DFT results

BiICl$_2$ in C2/m by r2SCAN+rVV10 -> field gradient Vzz (Bi) 13.4 ×10²¹ V/m², field gradient's asymmetry (Bi) 0.10, quadrupole coupling size (Bi) 137 MHz, highest NQR line (Bi) 22.8 MHz, field gradient Vzz (I) -39.4 ×10²¹ V/m², field gradient's asymmetry (I) 0.14